[PBEsol + SOC] Rh3Pb2Se2 in R-3m: electrical resistivity along the a axis at 300 K = 80 μΩ cm, electrical resistivity along the c axis at 300 K = 96 μΩ cm
[r2SCAN+rVV10] C₁₅H₇N₃S₂ in P2₁/m, no. 11: convex hull distance ΔE_hull = 361 meV/atom, E_coh = 5.43 eV atom⁻¹, ρ = 1.48 g/cm^3